First-principles data

formula, symmetry, theory, remark, spin polarisation of a current along its best direction [%], largest altermagnetic splitting [eV], mean altermagnetic splitting [eV]
Ce2Cl5F2, "Cmmm, no. 65", r²SCAN+U, not an altermagnet, 0.00, 0.00, 0.000